DFT results

Calculations on La3Al5S12 (Ia-3d) with r²SCAN shifted to the HSE06 gap yield a direct optical absorption onset E_onset at 10 μm⁻¹ of 3.89 eV, a direct-transition absorption coefficient α(589 nm) of 0.00 per μm and an ideal solar cell efficiency for a 0.5 μm thick absorber with direct absorption only of 1.8 %.

With r²SCAN+rVV10 shifted to the HSE06 gap, we obtain for KNpS2 (R-3m) a direct optical absorption onset E_onset at 10 μm⁻¹ of 1.59 eV, a direct-transition absorption coefficient α(589 nm) of 25 per μm and an ideal solar cell efficiency for a 0.5 μm thick absorber with direct absorption only of 32.7 %.

With r²SCAN+U shifted to the HSE06 gap, we obtain for Cu3Co3Te2O12 (I213, #199) a direct optical absorption onset E_onset at 10 μm⁻¹ of 2.87 eV, a direct-transition absorption coefficient α(589 nm) of 0.00 per μm and an ideal solar cell efficiency for a 0.5 μm thick absorber with direct absorption only of 5.6 %.

With r²SCAN+rVV10 shifted to the HSE06 gap, we obtain for Fr2LiLuCl6 (Fm-3m) a direct optical absorption onset E_onset at 10 μm⁻¹ of 7.01 eV, a direct-transition absorption coefficient α(589 nm) of 0.00 per μm and an ideal solar cell efficiency for a 0.5 μm thick absorber with direct absorption only of 0.0 %.

With r²SCAN shifted to the HSE06 gap, we obtain for TiSnF6 (Fm-3m, #225) a direct optical absorption onset E_onset at 10 μm⁻¹ of 5.73 eV, a direct-transition absorption coefficient α(589 nm) of 0.00 per μm and an ideal solar cell efficiency for a 0.5 μm thick absorber with direct absorption only of 0.0 %.

Calculations on RbAg2TeCl8 (P-1, #2) with r²SCAN+rVV10 shifted to the HSE06 gap yield a direct optical absorption onset E_onset at 10 μm⁻¹ of 0.27 eV, a direct-transition absorption coefficient α(589 nm) of 3.7 per μm and an ideal solar cell efficiency for a 0.5 μm thick absorber with direct absorption only of 2.5 %.